First-principles data

According to r²SCAN+U, RaCuFeCmO5 (space group P4mm) has a nearest neighbours (Fe–O) of 1.84 Å, a nearest neighbours (Cu–O) of 1.97 Å, a nearest neighbours (Cm–O) of 2.45 Å and a nearest neighbours (Ra–O) of 2.80 Å.

According to r²SCAN, ZnCaF5 (space group C2/c) (remark: has imaginary modes; without LO-TO splitting) has a highest zone-center phonon frequency of 577 cm-1.

According to r²SCAN, a double perovskite MoZnBa2O6(110) slab (outermost layer 2 O, subsurface Ba2ZnMoO2) has an outer atoms move out from slab middle (O) of -0.09 Å.

According to r²SCAN, Pd3Te2Se6 (space group R-3) has a wavelength (dip in reflectance) of 460 nm and a reflectance (dip in reflectance) of 39 %.

At the HSE06 + SOC level, holes in the valence band of TiCa6O8 (space group Fm-3m) shows a highest power factor over relaxation time (300 K) of 18 ×10¹⁰ W/(m K² s), a highest power factor over relaxation time (600 K) of 33 ×10¹⁰ W/(m K² s) and a highest power factor over relaxation time (900 K) of 37 ×10¹⁰ W/(m K² s).

According to r²SCAN, Li6ZnGa2 (space group R-3m) has a bulk modulus of 35 GPa.

According to r²SCAN, Pd6BP (space group P-31c) has a states at the Fermi level per eV per atom of its element (Pd 4d) of 0.31, a states at the Fermi level per eV per atom of its element (B 2p) of 0.28 and a states at the Fermi level per eV per atom of its element (P 3p) of 0.67.

According to r²SCAN+U+rVV10, C2H6MnO6 (space group P21/c) has an electron mass (at 4° from the normal to the ab plane) of 3.8 m_e, an electron mass (along b) of 7.1 m_e and an electron mass (at 4° from a) of 32 m_e.

At the r²SCAN+rVV10 with HSE06 band edges level, Al on Zn's site in HgZn3Se4 (space group Pmn21) (site 2a at 0 0.83 0.49, in the growth that favours it most) shows a formation energy with Fermi level at valence band top (charge +1) of -0.87 eV, a formation energy with Fermi level at valence band top (charge 0) of 0.81 eV and a formation energy with Fermi level at valence band top (charge -1) of 3.10 eV.

According to GGA-PBEsol, Ti2Nb3N5 (space group P-6m2) has a net magnetic moment of 0.06 μB/atom.

According to HSE06 + SOC, the Sn0.0625Si0.9375/Ge0.25Si0.75 heterojunction on Si(001) has an electron barrier from the first layer into the second of 0.099 eV, a hole barrier from the first layer into the second of -0.009 eV, a calculated first layer's gap of 0.846 eV and a calculated second layer's gap of 0.935 eV.

According to r²SCAN, Pd2RhV2 (space group I4/mmm) has a bulk modulus of 194 GPa.

At the r²SCAN+rVV10 level, LiRb2PS4 (space group Fddd) shows an electron density of states mass of 4.8 m_e, an effective density of conduction states at 300 K of 2.7e+20 per cm³, a distance to the next conduction band of 0.00 eV, a hole mass of 1.9 m_e, a hole density of states mass of 3.0 m_e and an effective density of valence states at 300 K of 1.3e+20 per cm³.

At the r²SCAN level, K2TlNpO5 (space group Immm) shows a field gradient Vzz (K) of -2.66 ×10²¹ V/m², a field gradient's asymmetry (K) of 0.40, a quadrupole coupling size (K) of 3.88 MHz, a highest NQR line (K) of 1.99 MHz, a field gradient Vzz (Tl) of 9.48 ×10²¹ V/m² and a field gradient's asymmetry (Tl) of 0.48.

At the r²SCAN+rVV10 level, PuMgCsS3 (space group Cmcm) shows a mean Bader charge (Cs) of 0.82 e, a mean Bader charge (Mg) of 1.66 e, a mean Bader charge (Pu) of 1.81 e and a mean Bader charge (S) of -1.43 e.

At the rVV10 level, AlTi4SiC2 (space group P-6m2) shows a volume of 13.6 Å³/atom.

At the r²SCAN level, Ga2Y3La (space group Pmc21) shows a magnetisation of 0.14 T and a spin polarisation at Fermi level of 94 %.

According to r²SCAN+U+rVV10, scacchite (manganese chloride) (space group R-3m) has a hole mass (in the ab plane) of 1.9 m_e.

At the r²SCAN level, LaRh2GeP (space group P4/nmm) shows a quadrupole coupling size (Ge) of 40.7 MHz, a highest NQR line (Ge) of 6.79 MHz, a field gradient Vzz (P) of -1.56 ×10²¹ V/m² and a field gradient's asymmetry (P) of 0.00.

At the r²SCAN level, CoNi5 (space group C2/m) shows a nearest neighbours (Co–Co) of 2.45 Å and a nearest neighbours (Ni–Ni) of 2.45 Å.

At the r²SCAN+rVV10 level, C4H5N3O5 (space group P-1) shows an electrons per atom (filled shells, C 2p) of 2.2, a band centre from the valence band top (filled shells, C 2p) of -5.18 eV, an electrons per atom (filled shells, H 1s) of 0.5, a band centre from the valence band top (filled shells, H 1s) of -7.09 eV, an electrons per atom (filled shells, O 2p) of 4.6 and a band centre from the valence band top (filled shells, O 2p) of -3.26 eV.

At the HSE level, O 1s core electrons in W2Sr3O9 (space group C2/c) shows a binding energy from the valence band top of 526.57 eV.

According to r²SCAN, CdMgS2 (space group P3m1) has a largest shear thickness coupling k2 of 6.6 %, a largest clamped film e31f of 0.47 C/m² and a largest harvesting figure of 3.1 GPa.

At the r²SCAN level, Au2PdIn (space group P4/mmm) shows a formation energy of -0.31 eV/atom.